{"formula": "V₃Sr₂O₉", "sg": "Cc", "xc": "r2SCAN+U and HSE06", "remark": "signs depend on the cell's orientation", "piezoelectric polarisation per unit strain, e31 [C/m²]": -0.16, "piezoelectric polarisation per unit strain, e32 [C/m²]": -0.16, "piezoelectric polarisation per unit strain, e33 [C/m²]": -0.44, "piezoelectric polarisation per unit strain, e35 [C/m²]": -0.26}
{"formula": "ordered CuGa₀.₅Al₀.₅", "sg": "Pmmn", "xc": "r²SCAN", "(ρλ)_max (worst transport axis) [×10⁻¹⁶ Ω m²]": 19.9}
{"formula": "VCuCs₂Te₄", "sg": "Pca2₁", "xc": "HSE06", "theoretical direct band gap [eV]": 1.51, "theoretical energy gap including spin-orbit interaction [eV]": 1.43}
{"formula": "Zr3Ti3Au2", "sg": "Pmm2", "case": "neutral Ti-on-Zr antisite (site 1 of 2), 32-atom cell, from the pure elements", "xc": "r²SCAN", "formation energy E_f [eV]": 0.07}
{"formula": "Pt₂PdW", "sg": "P4/mmm", "xc": "r²SCAN", "theoretical energy gap including spin-orbit interaction [eV]": 0.00}
{"formula": "WTaSe₄", "sg": "Pm", "xc": "HSE06", "theoretical VBM–CBM gap [eV]": 0.42}
{"formula": "Zn₃Co₂", "sg": "I4/mmm", "xc": "optB86b-vdW", "V/N [Å³/atom]": 12.1}
{"formula": "AlYB₄", "sg": "Pbam", "xc": "r²SCAN", "E_f [eV/atom]": -0.54}
{"formula": "Mg3PtIn", "sg": "C2/m", "xc": "r²SCAN", "Vzz(In) [×10²¹ V/m²]": 5.08, "ηQ(In)": 0.83, "In quadrupolar coupling constant CQ (absolute value) [MHz]": 94.8, "highest-frequency In NQR line [MHz]": 14.9}
{"formula": "GaMgTm", "sg": "P6̄2m", "xc": "r²SCAN", "real part of the dielectric constant at a wavelength of 633 nm": -2.7, "Im(ε) at 633 nm": 31}
{"formula": "glassy Al₀.₆₆B₀.₂₃Si₀.₁₁O₁.₅₅₅", "xc": "r²SCAN", "remark": "a learned potential made the glass", "static relative permittivity εr": 6.783}
{"formula": "SnMgO₃", "sg": "P2₁/m", "case": "+3% biaxial strain in the (001) plane, other dimensions held", "xc": "r2SCAN+D3(BJ)", "frequency of the lowest Γ-point optical mode (negative values denote imaginary frequencies) [1/cm]": 82.97}